According to r²SCAN, triclinic Rh₅Pt₇ [#2] has an energy above hull (E_hull) of 6 meV/atom, an E_coh of 5.60 eV atom⁻¹, a Fermi-level density of states of 1.46 per eV per atom, a band value of the electronic specific heat coefficient of 41.2 mJ/(mol K²), a D_calc of 17.67 g/cc and a ΔEf with SOC of -0.024 eV atom⁻¹.
According to r²SCAN, orthorhombic Y₂Sn [#62] has an energy above hull (E_hull) of 70 meV/atom, an E_coh of 4.53 eV atom⁻¹, a Fermi-level density of states of 0.48 per eV per atom, a band value of the electronic specific heat coefficient of 3.39 mJ/(mol K²), a D_calc of 5.80 g/cc and a ΔEf with SOC of -0.702 eV atom⁻¹.